Calculated properties

When MnPd5 (Cmmm) is calculated with MACE-MPA-0 (machine-learned potential), the unit cell volume is 184.3 Å³ and the number of atoms in the cell is 12. We ran r²SCAN+rVV10 on SiF3 (P21/c) and found that its volume of the unit cell (16 atoms) is 222.2 Å³. We ran r2SCAN on Sc2TeSe2 (C2/m) and found that its unit cell volume is 526.8 Å³ and its number of formula units Z is 4. We ran PBEsol on Pd2PtAuZn (Cmcm) and found that its cell volume is 294.8 Å³ and its number of atoms in the cell is 20. When LaYIn2S6 (Pmn2_1) is calculated with r²SCAN+SOC, the unit cell volume is 457.2 Å³ and the number of formula units Z is 2. We ran r2SCAN on GdTa7O19 (P-6c2) and found that its volume of the conventional unit cell (Z = 2) is 667.4 Å³ and its volume per atom is 12.36 Å³. When cubic CsTaO3 is calculated with PBEsol, the cell volume V (5 atoms) is 68.79 Å³. When TaV2Ti2Si10 (I4/mmm) is calculated with PBEsol, the cell volume is 404.1 Å³ and the number of formula units Z is 2. When HfNbC2 (P4/mmm) is calculated with PBE, the volume of the unit cell (Z = 1) is 47.54 Å³ and the volume per atom is 11.88 Å³. We ran PBEsol on YSc2Al3N6 (Cm) and found that its unit cell volume (Z = 2) is 309.1 Å³ and its volume per atom is 12.88 Å³. When BAlN2 (P-4m2) is calculated with MACE-MPA-0+D3(BJ) (machine-learned potential), the conventional cell volume (Z = 1) is 31.89 Å³. We ran r2SCAN on rock-salt CsBr and found that its conventional cell volume is 391.8 Å³ and its number of formula units Z is 4. We ran PBEsol on Ru5NiSi6 (C2/m) and found that its volume of the unit cell is 292.5 Å³, its number of formula units Z is 2 and its volume per atom is 12.19 Å³. When MoRu5Si4 (P4/mmm) is calculated with r2SCAN, the cell volume V (Z = 1) is 127.8 Å³. When TiS2 (R-3m) is calculated with r²SCAN+rVV10, the unit-cell volume (hexagonal axes) is 190.4 Å³, the number of atoms in the cell is 9 and the volume per atom is 21.16 Å³. When Sc4TaNb3O16 (Pmm2) is calculated with r2SCAN, the volume of the unit cell is 285.1 Å³ and the number of formula units Z is 1.